Computed values

Within DFT-r2SCAN, CsTaB$_{2}$O$_{6}$ (Pmn2$_{1}$) is found to have a mean Bader effective charge Q$_{B}$ of Cs of 0.91 e, a mean Bader effective charge Q$_{B}$ of Ta of 3.11 e, a mean Bader effective charge Q$_{B}$ of B of 2.42 e and a mean Bader effective charge Q$_{B}$ of O of -1.48 e.